Computed values

IrSb2 in P2_1/c, temperature: 300 by Boltzmann equation in PET-MAD, on a structure that the potential relaxed and DFT didn't -> off-diagonal share of the lattice thermal conductivity at 300 K in an MLIP-based BTE calculation 0.57 %, 4ph share of the total scattering rate of heat-carrying phonons at 300 K (phonon BTE with an ML potential) 3.3 %, thermal-conductivity-weighted median phonon mean free path at 300 K from the BTE with a machine-learning interatomic potential 83.7 nm, a-axis lattice thermal conductivity at 300 K (BTE, machine-learned potential) 13.85 W m⁻¹ K⁻¹, b-axis lattice thermal conductivity at 300 K (machine-learned interatomic potential, phonon BTE) 16.22 W m⁻¹ K⁻¹, κ_L along c at 300 K (MLIP-BTE) 15.13 W m⁻¹ K⁻¹